Computed values

When n-type conduction in Ti₂SrBaN₄ (space group P4mm) is calculated with HSE06 + SOC, the Seebeck coefficient at 900 K and a carrier concentration of 1e+18 cm⁻³ is -561 μV K⁻¹, the Seebeck coefficient at 900 K and a carrier concentration of 1e+19 cm⁻³ is -363 μV K⁻¹ and the Seebeck coefficient at 900 K and a carrier concentration of 1e+20 cm⁻³ is -167 μV K⁻¹. We ran HSE06 hybrid DFT on a disordered solid solution of CuGa₀.₆₂₅In₀.₃₇₅Se₂ (space group I-42d) and found that its calculated band gap with SOC is 1.07 eV and its calculated bandgap bowing coefficient b is 0.11 eV. When Ba2ScOsO6 (space group Fm-3m) is calculated with r2SCAN meta-GGA, the electron band mass is 0.72 mₑ. When Sr₂ZnB₂O₆ (space group C2/m) is calculated with r2SCAN meta-GGA, the electron DOS effective mass is 0.49 mₑ, the 300 K effective density of conduction-band states N_C is 8.7e+18 cm^-3, the E_CB2 − E_CB1 is 0.72 eV, the effective hole mass is 1.5 mₑ, the m_h* (DOS) is 3.5 mₑ and the effective density of states for holes at T = 300 K is 1.7e+20 cm^-3. When AgTi₄SiN₂ (space group P-6m2) is calculated with GGA-PBEsol (remark: without LO-TO splitting), the maximum zone-center phonon frequency (no LO-TO splitting) is 609 cm-1. We ran r2SCAN meta-GGA on SnSrS₂F (space group P4/nmm) and found that its real part of the relative permittivity at 633 nm is 3.8 and its dielectric loss factor ε″ at 633 nm wavelength is 4.9. When B4C (space group Cm) (on the r2SCAN structure) is calculated with B3LYP, the calculated minimum direct band gap is 4.73 eV. When B4C (R-3m) is measured, the band gap is 2.09 eV (optical measurements). We ran r2SCAN meta-GGA on Co₅TaSc₂B₂ (space group P4/mbm) and found that its m(B) is -0.02 μ_B.